At the RPA, on RPBE's structures level, ordered Hf0.5Ti0.5C (110) (space group P4/mmm, no. 123) (sites: 1) shows an adsorption energy of H in the RPA of -0.44 eV, an adsorption energy of OH in the RPA of -0.15 eV and an adsorption energy of H less that of OH in the RPA of -0.29 eV.